Computed values

Calculations on Zr2B (No. 166) with GGA-PBEsol yield a lowest optical phonon at the zone centre (negative if imaginary) of 43.94 cm⁻¹.

With GGA-PBEsol, we obtain for MgSbSe2Br (No. 12) a lowest optical phonon at the zone centre (negative if imaginary) of 44.86 cm⁻¹, a mean electronic relative permittivity of 8.573 and a long-wavelength refractive index (mean over directions) of 2.928.

Calculations on Mo2Mn3Si (No. 166) (with the lattice vectors of Nb2Mn3Si) with GGA-PBEsol yield a lowest optical phonon at the zone centre (negative if imaginary) of 125.2 cm⁻¹.

With HSE06 hybrid DFT, we obtain for Ta5V (No. 65) ((010) biaxial strain, ε_∥ = +2.25%, ε_⊥ = 0) a lowest optical phonon at the zone centre (negative if imaginary) of 65.70 cm⁻¹.

With r2SCAN+D3(BJ), we obtain for C20H14N2S6 (No. 14) (under 3 GPa pressure) a lowest optical phonon at the zone centre (negative if imaginary) of 43.50 cm⁻¹.

With MACE-MPA-0 (machine-learned potential), we obtain for Sc2GaP (No. 63) (-1% (001) biaxial strain) a lowest optical phonon at the zone centre (negative if imaginary) of 78.26 cm⁻¹.

With GGA-PBEsol, we obtain for In2C3 (No. 12) a lowest optical phonon at the zone centre (negative if imaginary) of -53.72 cm⁻¹.

Calculations on MnGa (No. 198) (under 10 GPa pressure) with MACE-MPA-0 (machine-learned potential) yield a lowest optical phonon at the zone centre (negative if imaginary) of 76.32 cm⁻¹.

With HSE06 hybrid DFT, we obtain for TaZrCN (P63mc) a lowest optical phonon at the zone centre (negative if imaginary) of 76.16 cm⁻¹.

With GGA-PBEsol, we obtain for Cu3Au-type MnNi3 (uniaxial [001] strain of +2%, laterally clamped) a lowest optical phonon at the zone centre (negative if imaginary) of 210.8 cm⁻¹.

Calculations on BaSiN2 (No. 122) (+0.8% (110) biaxial strain) with SOGGA11 yield a lowest optical phonon at the zone centre (negative if imaginary) of 80.08 cm⁻¹, a mean electronic relative permittivity of 5.952 and a long-wavelength refractive index (mean over directions) of 2.440.

With MACE-MPA-0 (machine-learned potential), we obtain for NaInI4 (No. 82) a lowest optical phonon at the zone centre (negative if imaginary) of 25.07 cm⁻¹.

With HSE06 hybrid DFT, we obtain for FeCuN (P4/nmm) (remark: doubtful) a lowest optical phonon at the zone centre (negative if imaginary) of 85.43 cm⁻¹.

With r2SCAN meta-GGA, we obtain for GaAl3As4 (No. 156) (with the lattice vectors of InAl3As4) a lowest optical phonon at the zone centre (negative if imaginary) of 58.10 cm⁻¹.

Calculations on Sb4AlP4As (I-4m2) with r2SCAN meta-GGA yield a lowest optical phonon at the zone centre (negative if imaginary) of -49.89 cm⁻¹.

Calculations on AuIrO2 (No. 194) with DFT-LDA yield a lowest optical phonon at the zone centre (negative if imaginary) of 27.46 cm⁻¹.

Calculations on W3MoS3Se5 (No. 156) with PET-OMAD-S+D3(BJ) (machine-learned potential) yield a lowest optical phonon at the zone centre (negative if imaginary) of 22.11 cm⁻¹.

Calculations on TiC (No. 187) with GGA-PBEsol yield a lowest optical phonon at the zone centre (negative if imaginary) of 246.3 cm⁻¹.

With HSE06 hybrid DFT, we obtain for MnAl (No. 221) (+0.8% (110) biaxial strain) a lowest optical phonon at the zone centre (negative if imaginary) of 271.1 cm⁻¹.

Calculations on FePt2Hg (No. 123) (with the lattice vectors of FePt2Zn) with PET-OMat-S (machine-learned potential) yield a lowest optical phonon at the zone centre (negative if imaginary) of 89.46 cm⁻¹.

Calculations on Al3BN3P (No. 156) with PET-OMat-S (machine-learned potential) yield a lowest optical phonon at the zone centre (negative if imaginary) of 126.6 cm⁻¹.

Calculations on OsCu5 (No. 65) with GGA-PBEsol yield a lowest optical phonon at the zone centre (negative if imaginary) of 130.0 cm⁻¹.

With HSE06 hybrid DFT, we obtain for Sc2AgSi2 (P4/mbm) a lowest optical phonon at the zone centre (negative if imaginary) of 78.45 cm⁻¹.

With GGA-PBEsol, we obtain for ZnGa2S4 (P-42m) a lowest optical phonon at the zone centre (negative if imaginary) of 94.31 cm⁻¹.